Computed values

Q: What does DFT-PBEsol give for Ti5WNi4 [P4/mmm]?
A: The unit cell volume (10 atoms) is 136.0 Å³ and the volume per atom is 13.60 Å³.

Task: estimate the vdW-DF2 result for alpha-Dy2S3.
Answer: unit cell volume (20 atoms) 463.6 Å³ and volume per atom 23.18 Å³

Q: What does DFT (r2SCAN) give for orthorhombic Au5Zn2Al [Pbam, No. 55]?
A: The unit cell volume (Z = 2) is 260.0 Å³.

Task: estimate the DFT (r2SCAN) result for La3InAs3 [P4/nmm].
Answer: unit cell volume (14 atoms) 409.8 Å³

Q: What does rev-vdW-DF2 give for trigonal ordered ZrS1.5Te0.5 [P3m1, No. 156]?
A: The unit cell volume is 146.4 Å³, the number of atoms in the cell is 6 and the volume per atom is 24.40 Å³.

Task: estimate the PBE0 result for tetragonal CuBe2GaS4 [I-42m, No. 121].
Answer: unit cell volume (16 atoms) 263.7 Å³

Task: estimate the hybrid DFT (HSE06) result for monoclinic LuNbSe4 [C2/c, No. 15].
Answer: unit cell volume 578.7 Å³, number of atoms in the cell 24 and volume per atom 24.11 Å³

Task: estimate the DFT-PBEsol result for orthorhombic Nb5Cr [Cmmm, No. 65].
Answer: unit cell volume (12 atoms) 197.6 Å³

Task: estimate the hybrid DFT (HSE06) result for Dion–Jacobson RbCa2Ta3O10.
Answer: unit cell volume 231.2 Å³ and number of atoms in the cell 16

Task: estimate the DFT (r2SCAN) result for monoclinic Cd6MgMnS4Se4 [P2/m, No. 10].
Answer: unit cell volume 336.6 Å³ and number of formula units Z 1

Q: What does r2SCAN+U+rVV10 give for trigonal KNiIrBr6 [P312, No. 149]?
A: The unit cell volume is 264.6 Å³ and the number of atoms in the cell is 9.

Task: estimate the optB86b-vdW result for rhombohedral Sr2PdAl [R3m, No. 160].
Answer: unit cell volume (hexagonal axes, Z = 3) 399.7 Å³ and volume per atom 33.31 Å³

Q: What does MACE-MPA-0 (machine-learned potential) give for trigonal Li2NbF6 [P312, No. 149] (remark: doubtful: it relaxed to a cell whose proportions differ from the given one's by over 8%)?
A: The unit cell volume is 114.7 Å³ and the number of atoms in the cell is 9.

Task: estimate the HSE06+D3 result for monoclinic LiCd3InS5 [Pm, No. 6].
Answer: unit cell volume (20 atoms) 463.4 Å³

Q: What does HSE12s give for PdCu15 [P-6m2]?
A: The unit cell volume is 198.6 Å³ and the number of atoms in the cell is 16.

Q: What does DFT (r2SCAN) give for Sr5LaAlHf3Ge2O18 [C2]?
A: The unit cell volume (Z = 2) is 736.8 Å³.